Calculations on KCuHfTe3 [Cmcm] with r2SCAN+rVV10 yield a unit cell volume (Z = 4) of 685.9 Å³.
Calculations on Y4CuZn2Al [R-3m] with DFT-PBEsol yield a unit cell volume (hexagonal axes) of 519.3 Å³ and a number of formula units Z of 3.
Calculations on Ti2MnCdC [P4/mmm] with GAM (remark: doubtful: a missing or small moment may come from starting with too little spin, or none) yield a unit cell volume (5 atoms) of 69.56 Å³.
With r2SCAN+rVV10, we obtain for CsAg3MgTe3 [Pmm2] a unit cell volume of 238.7 Å³, a number of atoms in the cell of 8 and a volume per atom of 29.84 Å³.